Formula  Space group  System  Theory  Remark  Result
Mg6RhPt5  Cmmm, no. 65  -1.5% uniaxial strain along [010]  PBEsol  -  electronic density of states near the Fermi level (within about 0.4 eV) 0.273 states/eV per atom; total energy per atom referenced to zero strain 0.726 meV atom⁻¹; uniaxial normal stress (compression negative) -0.970 GPa
InSbS  Cm, no. 8  free-standing 2D crystal, 1 layer  HSE12  doubtful  surface electron affinity 5.08 eV